1. orthorhombic In2PBr (Ima2, #46): LDA volume of the conventional unit cell (Z = 4) 413.4 Å³, volume per atom 25.84 Å³
2. trigonal thorium monocarbide (P3m1, #156): r²SCAN volume of the conventional unit cell 192.7 Å³, number of formula units Z 5
3. BaTa2O6 (P-31m): SevenNet-l3i5 (machine-learned potential) volume of the conventional unit cell (9 atoms) 145.0 Å³
4. triclinic Ag2CdGeO4 (P-1, #2): r²SCAN volume of the conventional unit cell (Z = 6) 640.8 Å³, volume per atom 13.35 Å³
5. α-Sn (Fd-3m): GFN1-xTB (tight binding) volume of the conventional unit cell 275.5 Å³, number of atoms in the cell 8, volume per atom 34.43 Å³
6. LaMgAsO (P4/nmm): r²SCAN volume of the conventional unit cell 163.5 Å³, number of formula units Z 2
7. η-Cu2In: PBEsol volume of the conventional unit cell 88.11 Å³, number of formula units Z 2
8. cubic LiCaCoH6 (F-43m, #216): MACE-MPA-0+D3(BJ) (machine-learned potential) volume of the conventional unit cell 296.7 Å³, number of formula units Z 4
9. tetragonal Ni5Mn2Sb (I4/mmm, #139): HSE06 (remark: doubtful: the run may have ended in a false, metastable or unconverged electronic or spin state) volume of the conventional unit cell 206.0 Å³, number of formula units Z 2, volume per atom 12.88 Å³
10. trigonal CaScGa2Al2 (P-3m1, #164): r²SCAN volume of the conventional unit cell (Z = 1) 120.4 Å³
11. KAlSe2 (I-42d): HSE06 volume of the conventional unit cell 465.1 Å³, number of formula units Z 4, volume per atom 29.07 Å³
12. MgGeAsP (I212121): LDA volume of the conventional unit cell 361.8 Å³, number of formula units Z 4
13. rhombohedral PbHgSe2 (R3m, #160): rev-vdW-DF2 volume of the conventional unit cell (hexagonal axes) 367.3 Å³, number of atoms in the cell 12
14. cubic TiMo7 (Im-3m, #229): SevenNet-0 (machine-learned potential) volume of the conventional unit cell (16 atoms) 254.5 Å³
15. tetragonal CrAl3 (I4/mmm, #139): HSE06 (remark: not the ground state) volume of the conventional unit cell (Z = 4) 241.7 Å³
16. Ti3S3Se2Te (P3m1): rev-vdW-DF2 volume of the conventional unit cell 188.9 Å³, number of formula units Z 1
17. AuCu3-type YIn3: SevenNet-l3i5 (machine-learned potential) volume of the conventional unit cell (Z = 1) 100.8 Å³, volume per atom 25.20 Å³
18. orthorhombic ZnGaPO (Pca21, #29): PBEsol volume of the conventional unit cell 247.8 Å³, number of formula units Z 4, volume per atom 15.49 Å³
19. cubic AgGa7 (Fm-3m, #225): LDA volume of the conventional unit cell 540.4 Å³, number of atoms in the cell 32, volume per atom 16.89 Å³
20. orthorhombic KIn(TeO3)2 (Pnma, #62): r²SCAN volume of the conventional unit cell (40 atoms) 651.2 Å³, volume per atom 16.28 Å³
21. Zr3SiP (Cmcm): PBEsol volume of the conventional unit cell 383.8 Å³, number of atoms in the cell 20
22. tetragonal Ca2RuH4 (I4/mmm, #139): r²SCAN volume of the conventional unit cell (Z = 2) 177.0 Å³
23. tetragonal Mg2TiRh4In (P4/mmm, #123): SCAN+rVV10 volume of the conventional unit cell 117.6 Å³, number of atoms in the cell 8, volume per atom 14.71 Å³
24. cubic Y3AlN (Pm-3m, #221): BLYP volume of the conventional unit cell (5 atoms) 113.6 Å³
25. B2NSb (I-42d): PBEsol volume of the conventional unit cell 173.0 Å³, number of formula units Z 4
26. tetragonal LiTlLaTe4 (P4/nmm, #129): r2SCAN+rVV10 volume of the conventional unit cell 429.9 Å³, number of formula units Z 2
27. monoclinic ScIn2Al2N5 (C2/m, #12): PBE volume of the conventional unit cell 219.8 Å³, number of formula units Z 2
28. trigonal TiNi3Sb4 (P3m1, #156): r2SCAN+rVV10 volume of the conventional unit cell (Z = 10) 1493 Å³, volume per atom 18.66 Å³
29. monoclinic Ac4Cu3IrO12 (C2/m, #12): r²SCAN volume of the conventional unit cell 504.4 Å³, number of formula units Z 2
30. tetragonal FeNi4Zn3 (P4/mmm, #123): PBEsol volume of the conventional unit cell 90.66 Å³, number of atoms in the cell 8
31. orthorhombic AlVS4 (Cmmm, #65): PBEsol volume of the conventional unit cell 213.9 Å³, number of atoms in the cell 12
32. hexagonal LuNbN2 (P63/mmc, #194): TM volume of the conventional unit cell (Z = 2) 92.79 Å³